DFT results

| Crystal | Space group | Method | Result |
|---|---|---|---|
| La2Co2Sn | Cmmm | DFT-r2SCAN | partial DOS of La 5d states at E_F per eV and La atom 0.51; partial DOS of La 4f states at E_F per eV and La atom 0.076; partial DOS of Co 3d states at E_F per eV and Co atom 0.47; partial DOS of Sn 5s states at E_F per eV and Sn atom 0.036; partial DOS of Sn 5p states at E_F per eV and Sn atom 0.53 |
| Sr2Pt3ZnGa4 | P-4m2 | DFT-r2SCAN | partial DOS of Sr 4d states at E_F per eV and Sr atom 0.47; partial DOS of Pt 5d states at E_F per eV and Pt atom 0.28; partial DOS of Zn 3d states at E_F per eV and Zn atom 0.014; partial DOS of Ga 4s states at E_F per eV and Ga atom 0.062; partial DOS of Ga 4p states at E_F per eV and Ga atom 0.53 |
| Tb2Pd2Sn | P4/mbm | DFT-r2SCAN | partial DOS of Tb 5d states at E_F per eV and Tb atom 0.68; partial DOS of Pd 4d states at E_F per eV and Pd atom 0.13; partial DOS of Sn 5s states at E_F per eV and Sn atom 0.034; partial DOS of Sn 5p states at E_F per eV and Sn atom 0.40 |
| CaSc5Zn6 | Immm | DFT-r2SCAN | partial DOS of Ca 3d states at E_F per eV and Ca atom 0.41; partial DOS of Sc 3d states at E_F per eV and Sc atom 1.04; partial DOS of Zn 3d states at E_F per eV and Zn atom 0.015 |
| YbPb3 | Pm-3m | DFT-r2SCAN | partial DOS of Yb 5d states at E_F per eV and Yb atom 0.22; partial DOS of Yb 4f states at E_F per eV and Yb atom 0.16; partial DOS of Pb 6s states at E_F per eV and Pb atom 0.023; partial DOS of Pb 6p states at E_F per eV and Pb atom 0.20 |
| LaAg2In2 | I4/mmm | DFT-r2SCAN | partial DOS of La 5d states at E_F per eV and La atom 1.13; partial DOS of La 4f states at E_F per eV and La atom 0.099; partial DOS of Ag 4d states at E_F per eV and Ag atom 0.064; partial DOS of In 5s states at E_F per eV and In atom 0.057; partial DOS of In 5p states at E_F per eV and In atom 0.55 |
| Ni14RuGa | Amm2 | DFT-r2SCAN | partial DOS of Ni 3d states at E_F per eV and Ni atom 1.11; partial DOS of Ru 4d states at E_F per eV and Ru atom 1.12; partial DOS of Ga 4s states at E_F per eV and Ga atom 0.11; partial DOS of Ga 4p states at E_F per eV and Ga atom 0.19 |
| Ca6PdIn3 | P21/m | DFT-r2SCAN | partial DOS of Ca 3d states at E_F per eV and Ca atom 0.37; partial DOS of Pd 4d states at E_F per eV and Pd atom 0.051; partial DOS of In 5s states at E_F per eV and In atom 0.026; partial DOS of In 5p states at E_F per eV and In atom 0.42 |
| Ti4Co3 | R-3 | DFT-r2SCAN | partial DOS of Ti 3d states at E_F per eV and Ti atom 0.88; partial DOS of Co 3d states at E_F per eV and Co atom 0.24 |
| Mg2NiAg | P4/mmm | DFT-r2SCAN | partial DOS of Ni 3d states at E_F per eV and Ni atom 0.70; partial DOS of Ag 4d states at E_F per eV and Ag atom 0.030 |
| Y3Rh9GeB2 | P-3m1 | DFT-r2SCAN | partial DOS of Y 4d states at E_F per eV and Y atom 0.060; partial DOS of Rh 4d states at E_F per eV and Rh atom 0.85; partial DOS of Ge 4s states at E_F per eV and Ge atom 0.001; partial DOS of Ge 4p states at E_F per eV and Ge atom 0.020; partial DOS of B 2p states at E_F per eV and B atom 0.019 |
| SrRuN3 | P2/m | DFT-r2SCAN | partial DOS of Sr 4d states at E_F per eV and Sr atom 0.12; partial DOS of Ru 4d states at E_F per eV and Ru atom 0.74; partial DOS of N 2p states at E_F per eV and N atom 0.24 |
| NiCu | C2/m | DFT-r2SCAN | partial DOS of Ni 3d states at E_F per eV and Ni atom 0.85; partial DOS of Cu 3d states at E_F per eV and Cu atom 0.15 |
| La6Ir3Ga | P21/m | DFT-r2SCAN | partial DOS of La 5d states at E_F per eV and La atom 0.61; partial DOS of La 4f states at E_F per eV and La atom 0.061; partial DOS of Ir 5d states at E_F per eV and Ir atom 0.094; partial DOS of Ga 4s states at E_F per eV and Ga atom 0.017; partial DOS of Ga 4p states at E_F per eV and Ga atom 0.65 |
| ZrTi4Mn5 | P4/mmm | DFT-r2SCAN | partial DOS of Zr 4d states at E_F per eV and Zr atom 0.77; partial DOS of Ti 3d states at E_F per eV and Ti atom 0.70; partial DOS of Mn 3d states at E_F per eV and Mn atom 0.77 |
| WPt6Cu5 | Cmmm | DFT-r2SCAN | partial DOS of W 5d states at E_F per eV and W atom 1.04; partial DOS of Pt 5d states at E_F per eV and Pt atom 0.38; partial DOS of Cu 3d states at E_F per eV and Cu atom 0.20 |